Calculated properties

Calculations on SrTiO$_{3}$ (strontium titanium trioxide) (P2$_{1}$/m) with r²SCAN yield a cell volume of 163.4 Å³ and a number of atoms in the cell of 10.
With r²SCAN, we obtain for BaMg$_{2}$In$_{2}$N$_{4}$ (P$\bar{3}$m1) a conventional cell volume (9 atoms) of 138.7 Å³ and a volume per atom of 15.41 Å³.
Calculations on Hg$_{2}$BeSeTe$_{2}$ (P3m1) with PET-OMat-S (machine-learned potential) yield a unit-cell volume (Z = 1) of 180.9 Å³.
Calculations on B2 PtAl with PET-MAD-S 1.6 (machine-learned potential) yield a unit cell volume of 29.04 Å³ and a number of formula units Z of 1.
Calculations on IrZn$_{2}$Sb (P4$_{1}$2$_{1}$2) with r2SCAN+rVV10 yield a unit cell volume of 578.2 Å³, a number of atoms in the cell of 32 and a volume per atom of 18.07 Å³.
With PET-OMAD-S (machine-learned potential), we obtain for Cs$_{2}$NaGaCl$_{6}$ (Fm$\bar{3}$m) a unit cell volume of 1083 Å³ and a number of formula units Z of 4.
With BEEF-vdW, we obtain for hcp elemental cadmium (P6$_{3}$/mmc) a cell volume V of 47.48 Å³, a number of atoms in the cell of 2 and a volume per atom of 23.74 Å³.
Calculations on CdRhNiIn (F$\bar{4}$3m) with r2SCAN+rVV10 yield a volume of the conventional unit cell of 247.6 Å³ and a number of formula units Z of 4.
With PBEsol, we obtain for TiWN$_{2}$ (R$\bar{3}$m) a unit cell volume (hexagonal axes) of 116.4 Å³ and a number of formula units Z of 3.
With r²SCAN, we obtain for ZrRu$_{6}$Si$_{4}$ (P$\bar{6}$m2) a conventional cell volume of 155.5 Å³ and a number of atoms in the cell of 11.
Calculations on ZrPdGe (P6$_{3}$mc) with optB86b-vdW yield a unit cell volume of 106.3 Å³, a number of formula units Z of 2 and a volume per atom of 17.71 Å³.
Calculations on Ti$_{4}$ZnBi$_{2}$ (I4/mcm) with r²SCAN yield a unit-cell volume of 565.9 Å³ and a number of atoms in the cell of 28.
With GFN1-xTB (tight binding), we obtain for ordered W$_{0.5}$Mo$_{0.5}$S$_{2}$ (P$\bar{6}$m2) (remark: doubtful: it relaxed to a cell whose proportions differ from the given one's by over 8%) a unit cell volume of 103.8 Å³ and a number of atoms in the cell of 6.
Calculations on Sc$_{3}$Ga (P6$_{3}$/mmc) with r²SCAN yield a conventional cell volume of 168.0 Å³ and a number of formula units Z of 2.
With PBE, we obtain for MgZn$_{2}$S$_{2}$Te (Imm2) a unit cell volume of 290.3 Å³, a number of atoms in the cell of 12 and a volume per atom of 24.19 Å³.
Calculations on CeTb$_{2}$YN$_{4}$ (P2/m) with r²SCAN yield a cell volume (Z = 1) of 121.6 Å³ and a volume per atom of 15.20 Å³.
With r²SCAN, we obtain for W$_{9}$Nb$_{2}$ (C2/m) a unit cell volume of 357.8 Å³, a number of atoms in the cell of 22 and a volume per atom of 16.26 Å³.
With SevenNet-l3i5 (machine-learned potential), we obtain for TiW$_{2}$ (Fmmm) a cell volume of 193.7 Å³ and a number of formula units Z of 4.
With PBEsol+U, we obtain for ScLiO$_{2}$ (P6$_{3}$/mmc) a unit-cell volume (8 atoms) of 98.61 Å³ and a volume per atom of 12.33 Å³.
Calculations on Mg$_{2}$Cd$_{2}$HgTeSe$_{4}$ (C2) with r²SCAN yield a cell volume (20 atoms) of 584.0 Å³.
Calculations on Sn$_{2}$Zr$_{2}$S$_{7}$Se (P3m1) with PET-OMat-S+D3(BJ) (machine-learned potential) yield a unit cell volume of 270.3 Å³, a number of formula units Z of 1 and a volume per atom of 22.53 Å³.
Calculations on Zr$_{2}$O (P4$_{2}$/mnm) with HSE06 yield a volume of the unit cell (Z = 2) of 94.97 Å³ and a volume per atom of 15.83 Å³.
Calculations on La$_{4}$CuCoO$_{8}$ (Cmmm) with PBE+U yield a unit cell volume (28 atoms) of 411.0 Å³ and a volume per atom of 14.68 Å³.
With PBEsol, we obtain for CaIn2Bi2 (P63/mmc) a cell volume V (Z = 2) of 335.8 Å³.
With SG4, we obtain for IrPdIn (C2/m) a conventional cell volume (Z = 4) of 190.9 Å³ and a volume per atom of 15.91 Å³.
With r2SCAN+rVV10, we obtain for LiBeI3 (C2/m) a volume of the conventional unit cell of 647.4 Å³ and a number of formula units Z of 4.
With PBEsol, we obtain for PbCdSn$_{2}$Se$_{4}$ (C2/m) a unit cell volume (16 atoms) of 415.1 Å³.
Calculations on CsRbAgSb (P2$_{1}$/m) with r²SCAN yield a unit cell volume of 321.3 Å³ and a number of formula units Z of 2.
Calculations on Y$_{3}$ScS$_{6}$ (P2$_{1}$/m) with r2SCAN+rVV10 yield a unit-cell volume (Z = 2) of 409.8 Å³.
With r²SCAN, we obtain for WC-type ruthenium monoboride a conventional cell volume of 20.10 Å³, a number of atoms in the cell of 2 and a volume per atom of 10.05 Å³.
With PBEsol, we obtain for In$_{2}$Al$_{3}$GaN$_{6}$ (P1) a volume of the unit cell (12 atoms) of 144.6 Å³.
Calculations on Nb$_{2}$Mo$_{3}$ (R$\bar{3}$m) with PET-OMat-S (machine-learned potential) yield a unit cell volume (hexagonal axes, 15 atoms) of 250.5 Å³.